Simulation summary

Within r2SCAN meta-GGA, Ba$_2$Li$_2$S$_5$U in C2/m is found to have a vibrational free energy (50 K) of 36 meV/atom, a vibrational free energy (100 K) of 32 meV/atom, a vibrational free energy (200 K) of 14 meV/atom, a vibrational free energy (298 K) of -14 meV/atom, a vibrational free energy (600 K) of -142 meV/atom and a vibrational free energy (1000 K) of -370 meV/atom.
the (100) MgTe$_3$Zn$_2$ surface in I$\bar{4}$m2 (thickness t = 6.5 Å) was studied in r2SCAN meta-GGA, where its surface electron affinity equals 3.48 eV.
O on Cl's site in Cd2AsCl2 in P21/c (site 4e at 0.42 0.2 0.92, in the growth that favours it most) was studied in r²SCAN+rVV10 with HSE06 band edges, where its formation energy with Fermi level in mid gap equals 0.35 eV.
Within r²SCAN with HSE06 band edges, N replacing S (NS) in tetragonal AgGaS$_2$ (under the most favorable growth conditions for the defect) is found to have a formation energy with Fermi level at valence band top (charge +2) of 3.46 eV, a formation energy with Fermi level at valence band top (charge +1) of 3.27 eV, a formation energy with Fermi level at valence band top (charge 0) of 2.77 eV and a formation energy with Fermi level at valence band top (charge -1) of 3.52 eV.